Computed values

Crystal & Space group & Theory & Energy separation between the spin-up and spin-down valence band maxima [eV] & Opposite-spin conduction band edge above the CBM [eV] \\
\hline
Mg2MnF6 & P42/mnm & r2SCAN+U & 2.87 & 0.49 \\
C₉H₆EuN₃O₇ & P1̄ & r2SCAN+rVV10 & 0.11 & 2.18 \\
monoclinic Pu$_2$CrK$_3$Se$_6$ & C2/m & r2SCAN+rVV10 & 1.26 & 1.10 \\
monoclinic VMgRbI$_6$ & C2 & r2SCAN+U+rVV10 & 0.12 & 1.34 \\